Computed values

We ran r²SCAN on SrZr₄(AsO₄)₆ in R-3, rhombohedral (temperature: 300 K) and found that its CV per unit volume is 1.88 MJ/(m³ K).
When BSeF in R3m (at 600 K) is calculated with r2SCAN+rVV10, the CV per unit volume is 2.35 MJ/(m³ K).
When BiTiSbO6 in P-31c (at 600 K) is calculated with r²SCAN, the CV per unit volume is 2.94 MJ/(m³ K).